Simulation summary

1. Li2TiH6 (P-62m): DFT-r2SCAN net moment 0.00 μB/atom
2. Zr2TaNb (Immm), (011) surface: r2SCAN+rVV10 surface energy 1.94 J/m2
3. orthorhombic Sr₂HfO₄ (Cmce): DFT-r2SCAN volume 15.2 Å³/atom
4. rhombohedral Pr₂MgAu₄Hg₂ (R3̄m): DFT-r2SCAN volume 22.8 Å³/atom
5. PtRh (P-3m1): PET-MAD-S 1.6 (machine-learned potential) lowest optical phonon at the zone centre (negative if imaginary) 43.45 cm⁻¹
6. orthorhombic ZrNb₂NiB₄ (Pmmm): DFT-r2SCAN volume 10.9 Å³/atom
7. orthorhombic LuFe₂SiC (Cmcm), double counting: fixed, kelvin: 600: PBEsol+DMFT at 600 K with a fixed double counting, paramagnetic paramagnet's gap by DMFT 0.0 eV, mass enhancement by DMFT 1.7, electronic heat capacity coefficient γ by DMFT, per formula unit 23.3 mJ/(mol K²), paramagnet's largest lasting local moment along one axis by DMFT 0.6 μB, largest instantaneous local moment along one axis by DMFT 1.81 μB
8. NaCl-type KH: GW (G₀W₀@PBE) calculated smallest direct gap 6.094 eV
9. Cs4CuCl5 (Amm2): r2SCAN+rVV10 density 4.04 g/cm³, energy above competing phases 32 meV/atom, cohesive energy 3.36 eV/atom
10. orthorhombic Lu₂Au (Pnma): DFT-r2SCAN calculated band gap 0.00 eV
11. cubic LiCl (F4̄3m): DFT-HSE06 calculated least direct gap 7.45 eV; vs expt.: LiCl (Fm-3m): band gap = 9.5 eV (approximate, exciton absorption not clearly separated, optical absorption)
12. ZrHf3Al2N2 (P3m1), Ga substituting for Al (next to 6 Al and 6 Hf), 25% Ga: DFT-PBEsol lattice constant a 3.179 Å, lattice constant c 14.15 Å, mean distance from the doped site to its 12 nearest neighbours 3.022 Å, change in volume per atom -0.461 %